Simulation summary

Calculations on wurtzite aluminum phosphide [No. 186] (temperature: 300, grain: 20) with r²SCAN+rVV10 yield a lattice thermal conductivity in its best direction at 300 K by the Boltzmann equation in r2SCAN of 96.83 W/(m K), a mean lattice thermal conductivity with one isotope of each element at 300 K by the Boltzmann equation in r2SCAN of 94.54 W/(m K), a share of the heat-carrying phonons' scattering that is by four-phonon collisions at 300 K by the Boltzmann equation in r2SCAN of 9.0 %, a free path beyond which half of the heat is carried at 300 K by the Boltzmann equation in r2SCAN of 223.0 nm, a lattice thermal conductivity along a at 300 K by the Boltzmann equation in r2SCAN of 96.83 W/(m K) and a lattice thermal conductivity along b at 300 K by the Boltzmann equation in r2SCAN of 96.83 W/(m K). Experiment gives AlP (sphalerite, F-43m) a thermal conductivity of 92 W/(m K) (300 K).

Calculations on potassium orthostannate [No. 2] (temperature: 300) with r²SCAN yield a lattice thermal conductivity in its best direction at 300 K by the Boltzmann equation in r2SCAN of 1.48 W/(m K), a mean lattice thermal conductivity with one isotope of each element at 300 K by the Boltzmann equation in r2SCAN of 1.27 W/(m K), a share of the heat-carrying phonons' scattering that is by four-phonon collisions at 300 K by the Boltzmann equation in r2SCAN of 15.0 %, a free path beyond which half of the heat is carried at 300 K by the Boltzmann equation in r2SCAN of 11.1 nm, a lattice thermal conductivity along a at 300 K by the Boltzmann equation in r2SCAN of 1.19 W/(m K) and a lattice thermal conductivity along b at 300 K by the Boltzmann equation in r2SCAN of 1.38 W/(m K).

With r²SCAN, we obtain for La2GaN3 [No. 15] a lattice thermal conductivity in its best direction at 300 K by the Boltzmann equation in r2SCAN of 2.81 W/(m K).

Calculations on Ca8Ga8O19 [No. 8] with r²SCAN yield a lattice thermal conductivity in its best direction at 300 K by the Boltzmann equation in r2SCAN of 2.49 W/(m K).

With r²SCAN+rVV10, we obtain for Cu2Al2Te3Se [No. 5] a lattice thermal conductivity in its best direction at 300 K by the Boltzmann equation in r2SCAN of 8.72 W/(m K) and a rise in the lattice thermal conductivity in r2SCAN with dispersion forces at 300 K with one isotope of each element of 1.9 %.

With r²SCAN+rVV10, we obtain for W2TeSeS2 [No. 8] a lattice thermal conductivity in its best direction at 300 K by the Boltzmann equation in r2SCAN of 45.86 W/(m K).

With r²SCAN+rVV10, we obtain for Na3V5O14 [No. 2] (temperature: 300) a lattice thermal conductivity in its best direction at 300 K by the Boltzmann equation in r2SCAN of 1.11 W/(m K), a mean lattice thermal conductivity with one isotope of each element at 300 K by the Boltzmann equation in r2SCAN of 1.03 W/(m K), a share of the heat-carrying phonons' scattering that is by four-phonon collisions at 300 K by the Boltzmann equation in r2SCAN of 15.0 %, a free path beyond which half of the heat is carried at 300 K by the Boltzmann equation in r2SCAN of 16.0 nm, a lattice thermal conductivity along a at 300 K by the Boltzmann equation in r2SCAN of 1.01 W/(m K) and a lattice thermal conductivity along b at 300 K by the Boltzmann equation in r2SCAN of 1.00 W/(m K).

Calculations on monoclinic aluminum niobate [No. 12] with r²SCAN yield a lattice thermal conductivity in its best direction at 300 K by the Boltzmann equation in r2SCAN of 21.16 W/(m K).

Calculations on BeCP2 [No. 122] (temperature: 300) with r²SCAN+rVV10 yield a lattice thermal conductivity in its best direction at 300 K by the Boltzmann equation in r2SCAN of 151.28 W/(m K), a mean lattice thermal conductivity with one isotope of each element at 300 K by the Boltzmann equation in r2SCAN of 148.58 W/(m K), a share of the heat-carrying phonons' scattering that is by four-phonon collisions at 300 K by the Boltzmann equation in r2SCAN of 2.7 %, a free path beyond which half of the heat is carried at 300 K by the Boltzmann equation in r2SCAN of 355.4 nm, a lattice thermal conductivity along a at 300 K by the Boltzmann equation in r2SCAN of 146.96 W/(m K) and a lattice thermal conductivity along b at 300 K by the Boltzmann equation in r2SCAN of 146.96 W/(m K).

Calculations on Li3Nb3MoRu4Ge4 [No. 160] (temperature: 300) with r²SCAN (remark: without scattering by electrons) yield a lattice thermal conductivity in its best direction at 300 K by the Boltzmann equation in r2SCAN of 18.69 W/(m K), a mean lattice thermal conductivity with one isotope of each element at 300 K by the Boltzmann equation in r2SCAN of 19.74 W/(m K), a lattice thermal conductivity along a at 300 K by the Boltzmann equation in r2SCAN of 17.67 W/(m K), a lattice thermal conductivity along b at 300 K by the Boltzmann equation in r2SCAN of 17.67 W/(m K) and a lattice thermal conductivity along c at 300 K by the Boltzmann equation in r2SCAN of 18.69 W/(m K).

With r²SCAN, we obtain for BeZnSn2As4 [No. 82] a lattice thermal conductivity in its best direction at 300 K by the Boltzmann equation in r2SCAN of 19.27 W/(m K).

Calculations on InGeSe3 [R-3] (temperature: 300) with r²SCAN+rVV10 yield a lattice thermal conductivity in its best direction at 300 K by the Boltzmann equation in r2SCAN of 4.68 W/(m K), a mean lattice thermal conductivity with one isotope of each element at 300 K by the Boltzmann equation in r2SCAN of 3.56 W/(m K), a share of the heat-carrying phonons' scattering that is by four-phonon collisions at 300 K by the Boltzmann equation in r2SCAN of 6.2 %, a free path beyond which half of the heat is carried at 300 K by the Boltzmann equation in r2SCAN of 48.9 nm, a lattice thermal conductivity along a at 300 K by the Boltzmann equation in r2SCAN of 4.68 W/(m K) and a lattice thermal conductivity along b at 300 K by the Boltzmann equation in r2SCAN of 4.68 W/(m K).